First-principles data

La3AgAu2 (space group P4/mmm); DFT (r2SCAN); ε″ (interband, 0.5 eV): 36; ε″ (interband, 0.75 eV): 28; ε″ (interband, 1 eV): 23; ε″ (interband, 1.25 eV): 19; ε″ (interband, 1.5 eV): 15; ε″ (interband, 2 eV): 17
AgZrSnS4 (space group Imma); DFT (r2SCAN); ε″ (interband, 3 eV): 6.7; ε″ (interband, 5 eV): 8.4
BaRhGa2 (space group Cmcm); DFT (r2SCAN); ε″ (interband, 0.5 eV): 48; ε″ (interband, 0.75 eV): 50; ε″ (interband, 1 eV): 38; ε″ (interband, 1.25 eV): 26; ε″ (interband, 1.5 eV): 18; ε″ (interband, 2 eV): 9.5
Mg4Pd5Sn6 (space group R3m); DFT (r2SCAN); ε″ (interband, 0.5 eV): 89; ε″ (interband, 0.75 eV): 36; ε″ (interband, 1 eV): 20; ε″ (interband, 1.25 eV): 13; ε″ (interband, 1.5 eV): 8.9; ε″ (interband, 2 eV): 7.8
SrAg2Al2 (space group P4/nmm); DFT (r2SCAN); ε″ (interband, 0.5 eV): 80; ε″ (interband, 0.75 eV): 43; ε″ (interband, 1 eV): 23; ε″ (interband, 1.25 eV): 23; ε″ (interband, 1.5 eV): 18; ε″ (interband, 2 eV): 12
eta-W4Ni2C; DFT (r2SCAN); ε″ (interband, 3 eV): 20; ε″ (interband, 5 eV): 14
ZrNi2Ge3 (space group I4/mmm); DFT (r2SCAN); ε″ (interband, 0.5 eV): 42; ε″ (interband, 0.75 eV): 28; ε″ (interband, 1 eV): 25; ε″ (interband, 1.25 eV): 23; ε″ (interband, 1.5 eV): 28; ε″ (interband, 2 eV): 24
Ti3NbIn2 (space group Cmmm); DFT (r2SCAN); ε″ (interband, 3 eV): 16; ε″ (interband, 5 eV): 12
LaRu2GeAs (space group I4mm); DFT (r2SCAN); ε″ (interband, 3 eV): 11; ε″ (interband, 5 eV): 9.8
Li2Cu2HfTe4 (space group C2/m); r2SCAN+rVV10; ε″ (interband, 0.5 eV): 2.3; ε″ (interband, 0.75 eV): 2.0; ε″ (interband, 1 eV): 2.0; ε″ (interband, 1.25 eV): 2.8; ε″ (interband, 1.5 eV): 7.5; ε″ (interband, 2 eV): 11
YNi2Zn10 (space group Fmmm); DFT (r2SCAN); ε″ (interband, 0.5 eV): 138; ε″ (interband, 0.75 eV): 68; ε″ (interband, 1 eV): 35; ε″ (interband, 1.25 eV): 26; ε″ (interband, 1.5 eV): 21; ε″ (interband, 2 eV): 21
V3Cr2Mn (space group P4/mmm); DFT (r2SCAN); ε″ (interband, 3 eV): 32; ε″ (interband, 5 eV): 10